DFT results

Q: What does GFN1-xTB (tight binding) give for In3Ga2Tl2P7 in R3m, #160?
A: The volume of the unit cell (hexagonal axes, 42 atoms) is 1091 Å³.

Task: estimate the DFT (r2SCAN) result for Mg2AuSn in F-43m.
Answer: unit-cell volume (Z = 4) 329.4 Å³ and volume per atom 20.59 Å³